Calculated properties

Ba2Ag3O4Br2 [No. 139] | r2SCAN meta-GGA | cell volume V 496.3 Å³ | number of atoms in the cell 22 | volume per atom 22.56 Å³
RbKAuBi [No. 11] | BEEF-vdW | unit cell volume (Z = 2) 325.0 Å³
Y3AuAl3Ge2 [No. 189] | HSE06 hybrid DFT | unit cell volume 182.3 Å³ | number of formula units Z 1
K3NaGa6 [No. 107] | DFT-LDA | unit-cell volume (20 atoms) 488.8 Å³